DFT-r2SCAN predicts that Al10Ru2U (space group #63) has a ⟨V_Bader⟩(U) of 22.2 Å³, a ⟨V_Bader⟩(Ru) of 36.0 Å³ and a ⟨V_Bader⟩(Al) of 11.5 Å³.
DFT-PBEsol gives Eu4PdPt (space group #12) a bulk modulus B_0 of 22 GPa.